Calculated properties

1. Sc-Zr-Zn compound Sc₂ZrZn (#123): HSE06 elastic constant C33 112.8 GPa, elastic constant C44 73.30 GPa, Poisson's ratio (Voigt–Reuss–Hill average) 0.230, isotropic aggregate V_P 5.462 km s⁻¹, S-wave velocity of the polycrystalline material 3.236 km s⁻¹, elastic Debye temperature θ_D 383.5 K
2. Mg₂La₂Sb₂O (#139): r2SCAN elastic constant C33 143.6 GPa, elastic constant C44 34.67 GPa, Poisson's ratio (Voigt–Reuss–Hill average) 0.250, isotropic aggregate V_P 4.665 km s⁻¹, S-wave velocity of the polycrystalline material 2.693 km s⁻¹, elastic Debye temperature θ_D 310.9 K
3. MnP-type CrAs: PBEsol elastic constant C33 186 GPa, elastic constant C44 59.6 GPa, elastic constant C66 139 GPa
4. Nb₂TiSiC₄ (#156): PBEsol elastic constant C33 332.5 GPa, elastic constant C44 43.64 GPa, Poisson's ratio (Voigt–Reuss–Hill average) 0.346, isotropic aggregate V_P 7.500 km s⁻¹, S-wave velocity of the polycrystalline material 3.641 km s⁻¹, elastic Debye temperature θ_D 521.4 K
5. δ3-MoN: revPBE elastic constant C33 703 GPa, elastic constant C44 240 GPa, elastic constant C66 170 GPa
6. B2 FeAl: r2SCAN+rVV10 elastic constant C33 271 GPa, elastic constant C44 112 GPa, elastic constant C66 150 GPa
7. C15 ZrCr₂: revPBE+D3 elastic constant C33 267 GPa, elastic constant C44 63.0 GPa, elastic constant C66 63.0 GPa
8. cubic spinel ZnGa₂O₄: r2SCAN+rVV10 elastic constant C33 276 GPa, elastic constant C44 119 GPa, elastic constant C66 119 GPa